Calculated properties

[DFT (PBEsol)] MnRu6Al intermetallic (No. 123): volume of the conventional unit cell (Z = 1) = 105.0 Å³, volume per atom = 13.13 Å³